PBEsol predicts that HgZnSe2 (Cm) has a volume per atom of 25.4 Å3/atom.